{"compound": "Al2BPAs2", "space_group": "P3m1", "system": "-1% biaxial strain in the (0001) plane", "method": "DFT (r2SCAN)", "strain normal to the (0001) plane [%]": 0.424}
{"compound": "amorphous Ca₀.₆Zr₀.₄O₁.₀₂N₀.₂₅ deposited on gallium nitride", "method": "r2SCAN with hybrid band edges", "remark": "a learned potential made the glass", "hole barrier [eV]": -0.441}
{"compound": "In5AlP4Sb2", "space_group": "Cm", "system": "-1% uniaxial strain along [010]", "method": "DFT (PBEsol)", "volume [Å³/atom]": 27.3}
{"compound": "LiCu3TiS4", "space_group": "P-43m", "method": "r2SCAN+D4", "theoretical least direct gap [eV]": 2.13}
{"compound": "Cd₃ZnSeTe₃", "space_group": "#160", "method": "PET-OMAD-S (machine-learned potential)", "elastic constant C44 [GPa]": 13.37, "Poisson's ratio (Hill average)": 0.346, "longitudinal speed of sound in a polycrystal [km/s]": 3.302, "transverse speed of sound in a polycrystal [km/s]": 1.602, "elastic Debye temperature [K]": 170.3}
{"compound": "RhNi₂B", "space_group": "#63", "method": "DFT (r2SCAN)", "width of hyperbolic range [eV]": 0.00, "mean interband ε2 from 800 to 2500 nm": 67}
{"compound": "Y₄N₂Te₂Se", "space_group": "#12", "method": "DFT (r2SCAN)", "static permittivity": 25.6}
{"compound": "Ag₂Sr₅F₁₂", "space_group": "#12", "method": "r2SCAN shifted to the HSE06 gap", "onset of direct absorption at 1 per μm [eV]": 5.51, "theoretical onset above band gap [eV]": 0.87, "onset of direct absorption at 10 per μm [eV]": 7.28, "direct absorption at 589 nm [per μm]": 0.00, "efficiency of an ideal solar cell 0.5 μm thick by direct absorption [%]": 0.0}
{"compound": "Ti2Ge3", "space_group": "Cmce", "method": "PBEsol+DMFT at 600 K with a fixed double counting, paramagnetic", "paramagnet's gap by DMFT [eV]": 0.0, "mass enhancement by DMFT": 1.16, "electronic heat capacity coefficient γ by DMFT, per formula unit [mJ/(mol K²)]": 7.1, "largest instantaneous local moment along one axis by DMFT [μB]": 1.65, "paramagnet's largest lasting local moment along one axis by DMFT [μB]": 0.16}
{"compound": "Li4Te3S", "space_group": "P1", "method": "r2SCAN+D3(BJ)-ATM", "remark": "doubtful: it includes the strain energy of another functional's geometry", "energy of formation [eV/atom]": -0.89}
{"compound": "GaInZn₂P₂O₂", "space_group": "#6", "system": "superlattice with 1/1 periodicity", "method": "DFT (r2SCAN)", "volume [Å³/atom]": 16.7}
{"compound": "CuPt₄Mn₃", "space_group": "#47", "method": "DFT (r2SCAN)", "sizes of spin moments (with spin-orbit coupling, Mn) [μB]": 4.02, "net spin moment (with spin-orbit coupling) [μB per formula unit]": 4.53}
{"compound": "AgRhP₂O₈", "space_group": "#2", "method": "DFT (r2SCAN)", "vibrational free energy (50 K) [meV/atom]": 86, "vibrational free energy (100 K) [meV/atom]": 85, "vibrational free energy (200 K) [meV/atom]": 77, "vibrational free energy (298 K) [meV/atom]": 62, "vibrational free energy (600 K) [meV/atom]": -14, "vibrational free energy (1000 K) [meV/atom]": -167}
{"compound": "TiNb2Zn", "space_group": "P4/mmm", "method": "DFT (r2SCAN)", "remark": "elastically unstable", "elastic constant (C11) [GPa]": 142, "elastic constant (C12) [GPa]": 189, "elastic constant (C13) [GPa]": 118, "elastic constant (C33) [GPa]": 195, "elastic constant (C44) [GPa]": 79.0, "elastic constant (C66) [GPa]": 100}
{"compound": "cubic lanthanum monosulfide (100) on top of PbFCl-type lanthanum fluorosulfide (001)", "method": "r2SCAN+rVV10", "remark": "this method failed a lab check: work of separation", "work of separation [J/m²]": 1.35}
{"compound": "K₄CsCl₅", "space_group": "#71", "method": "r2SCAN+rVV10", "energy above hull [meV/atom]": 27, "cohesive energy [eV/atom]": 3.37, "density [g/cm³]": 2.37}